First-principles data

trigonal SrAl$_{2}$Si$_{2}$O$_{8}$ (strontium aluminosilicate) [P$\bar{3}$c1]; r²SCAN; √⟨u_c²⟩ of O at 298 K 0.089 angstrom; rms displacement of O perpendicular to c at 298 K 0.094 angstrom